First-principles data

Calculations on In2Sb2Te5S in Cm, #8 with LDA yield a cell volume of 590.2 Å³ and a number of formula units Z of 2.
Calculations on GaBPAs in Pmm2 with PET-MAD-S 1.6 (machine-learned potential) yield a cell volume V of 66.84 Å³ and a number of formula units Z of 1.
With TM, we obtain for PuTl3 in Pm-3m a unit cell volume of 102.4 Å³ and a number of formula units Z of 1.
Calculations on the lithium lanthanum arsenide Li3LaAs2 in P-3m1, #164 with HSE06 yield a unit-cell volume of 114.5 Å³, a number of formula units Z of 1 and a volume per atom of 19.09 Å³.
With MS-B86bl, we obtain for Ga4As3N in Pm-3m a volume of the conventional unit cell (8 atoms) of 136.8 Å³ and a volume per atom of 17.10 Å³.
Calculations on CsZn4As3 in P4/mmm with PBEsol yield a unit cell volume of 180.4 Å³, a number of formula units Z of 1 and a volume per atom of 22.55 Å³.
With r2SCAN, we obtain for cubic Laves phase LuAl2 in Fd-3m, #227 a volume of the conventional unit cell (Z = 8) of 457.9 Å³.
Calculations on the lithium tin oxide Li4SnO4 in Cmcm, #63 with mBEEF yield a cell volume (36 atoms) of 373.5 Å³.
With vdW-DF, we obtain for the cesium rubidium telluride CsRb3Te2 in P-4m2, #115 a cell volume (6 atoms) of 338.6 Å³.
Calculations on Cr5Te2Se6 in C2/m, #12 with r2SCAN yield a unit-cell volume (26 atoms) of 559.0 Å³.
Calculations on B19 MoPt with mBEEF yield a cell volume (4 atoms) of 58.63 Å³.
With PBE, we obtain for intermetallic YPb in Pm-3m, #221 a volume of the unit cell of 57.96 Å³ and a number of atoms in the cell of 2.